Simulation summary

Within HSE06, LaPdPtY [Amm2] is found to have a unit cell volume of 190.8 Å³ and a number of formula units Z of 2.

Within HSE06, As$_{4}$B$_{2}$Cs [I222] is found to have a unit cell volume of 2495 Å³ and a number of formula units Z of 12.

La$_{6}$LiSb [Fm-3m] was studied in PBEsol, where its unit cell volume (Z = 4) equals 968.6 Å³.

Within MACE-MPA-0 (machine-learned potential), Ge$_{2}$RuV$_{5}$ [P-4m2] is found to have a unit cell volume of 106.1 Å³ and a number of atoms in the cell of 8.

GePdPtSi [Cc] was studied in PET-OMAD-S (machine-learned potential), where its unit cell volume equals 491.1 Å³, its number of formula units Z equals 8 and its volume per atom equals 15.35 Å³.

Within MACE-MPA-0 (machine-learned potential), AuHg$_{3}$Sr$_{2}$ [Imm2] is found to have a unit cell volume of 346.8 Å³ and a number of atoms in the cell of 12.

Within r2SCAN+D3(BJ), As$_{2}$BiTe$_{3}$ [P-3m1] is found to have a unit cell volume (Z = 2) of 346.9 Å³ and a volume per atom of 28.91 Å³.

Within r2SCAN, CS$_{2}$Zr$_{2}$ [P-3m1] is found to have a unit cell volume (Z = 1) of 95.80 Å³.

Na$_{2}$O$_{6}$TcW [C2/m] was studied in HSE06, where its unit cell volume equals 225.2 Å³, its number of atoms in the cell equals 20 and its volume per atom equals 11.26 Å³.

Within r2SCAN, Au3SnP7 [P21/m] is found to have a unit cell volume of 427.7 Å³ and a number of atoms in the cell of 22.

Within r2SCAN+U, α-B$_{2}$CuO$_{6}$Sr$_{2}$ is found to have a unit cell volume (22 atoms) of 271.7 Å³.

Within HSE06, ordered K$_{0.5}$Na$_{0.5}$TlO [Cm] is found to have a unit cell volume (12 atoms) of 270.3 Å³.

Ag$_{3}$Sb [Pmmn] was studied in MACE-MPA-0 (machine-learned potential), where its unit cell volume (Z = 2) equals 160.6 Å³.

Within vdW-DF3-opt1, AsGe$_{2}$PSe$_{2}$ [P-1] is found to have a unit cell volume of 283.0 Å³, a number of atoms in the cell of 12 and a volume per atom of 23.58 Å³.

Within vdW-DF-C09, GeTa$_{2}$ [I4/mcm] is found to have a unit cell volume of 199.8 Å³, a number of atoms in the cell of 12 and a volume per atom of 16.65 Å³.

Hf7Rh6 [R-3m] was studied in MACE-MPA-0 (machine-learned potential), where its unit cell volume (hexagonal axes) equals 699.6 Å³ and its number of formula units Z equals 3.

BaMg2 [P63/mmc] was studied in r2SCAN, where its unit cell volume equals 407.3 Å³, its number of atoms in the cell equals 12 and its volume per atom equals 33.94 Å³.

CdO$_{3}$Zn$_{2}$ [Cmc2$_{1}$] was studied in PBEsol, where its unit cell volume equals 312.9 Å³ and its number of formula units Z equals 4.

CaGa$_{6}$Pd$_{4}$ [P-6m2] was studied in HSE06, where its unit cell volume equals 188.7 Å³ and its number of formula units Z equals 1.

Within PBEsol, LiCo2IO6 [R3] is found to have a unit cell volume (hexagonal axes) of 289.9 Å³ and a number of formula units Z of 3.

Within r2SCAN+rVV10, FeMn$_{3}$Te$_{4}$ [I-42m] is found to have a unit cell volume of 448.8 Å³ and a number of atoms in the cell of 16.

Within PET-MAD-S 1.6+D3(BJ) (machine-learned potential), Se$_{4}$TeZr [C2/m] is found to have a unit cell volume (Z = 2) of 320.4 Å³.

FeTaNb2Se10 [Pm] was studied in r2SCAN+rVV10, where its unit cell volume (Z = 1) equals 309.3 Å³.

Ga2AlInO6 [R3] was studied in SevenNet-0+D3(BJ) (machine-learned potential), where its unit cell volume (hexagonal axes, 30 atoms) equals 306.4 Å³.